| crystal | system | method | remark | result |
|---|---|---|---|---|
| Si<sub>33.33</sub>O<sub>66.67</sub> glass (at.%) | substitutional C on the O site, site-to-site average | HSE06 | this method missed its lab check; a learned potential made the glass; HSE06 spreads holes too much in silica | unrelaxed charge transition level from E<sub>VBM</sub>, +2 → +1 in the +2 geometry 3.09 eV; vertical charge transition level below the CBM, charge +2 to +1 4.40 eV; unrelaxed charge transition level from E<sub>VBM</sub>, +1 → 0 in the +1 geometry 4.99 eV; vertical charge transition level below the CBM, charge +1 to 0 2.51 eV; unrelaxed charge transition level from E<sub>VBM</sub>, 0 → +1 in the 0 geometry 0.16 eV; vertical charge transition level below the CBM, charge 0 to +1 7.34 eV |
| Y<sub>40</sub>O<sub>60</sub> glass (at.%) | substitutional Ta on the Y site, site-to-site average | HSE06 | this method missed its lab check; a learned potential made the glass; only 2 of 5 sites gave a value | unrelaxed charge transition level from E<sub>VBM</sub>, +2 → +1 in the +2 geometry 5.34 eV; vertical charge transition level below the CBM, charge +2 to +1 -0.06 eV; unrelaxed charge transition level from E<sub>VBM</sub>, 0 → -1 in the 0 geometry 5.48 eV; vertical charge transition level below the CBM, charge 0 to -1 -0.17 eV |
| N<sub>57.14</sub>Si<sub>42.86</sub> glass | B interstitial, site-to-site average | HSE06 | this method missed its lab check in oxides; a learned potential made the glass | unrelaxed charge transition level from E<sub>VBM</sub>, +2 → +1 in the +2 geometry 2.60 eV; vertical charge transition level below the CBM, charge +2 to +1 1.56 eV |
| Al<sub>25</sub>Si<sub>12.5</sub>O<sub>62.5</sub> glass (at.%) | electrons trapped by the film itself, site-to-site average | HSE06 | this method missed its lab check; a learned potential made the glass; HSE06 spreads holes too much in silica | unrelaxed charge transition level from E<sub>VBM</sub>, -1 → 0 in the -1 geometry 3.57 eV; vertical charge transition level below the CBM, charge -1 to 0 2.16 eV; unrelaxed charge transition level from E<sub>VBM</sub>, -2 → -1 in the -2 geometry 2.30 eV; vertical charge transition level below the CBM, charge -2 to -1 3.41 eV |
| Sc<sub>40</sub>O<sub>60</sub> glass (at.%) | substitutional C on the O site, site-to-site average | HSE06 | this method missed its lab check; a learned potential made the glass; only 3 of 6 sites gave a value | unrelaxed charge transition level from E<sub>VBM</sub>, +2 → +1 in the +2 geometry 4.21 eV; vertical charge transition level below the CBM, charge +2 to +1 1.29 eV |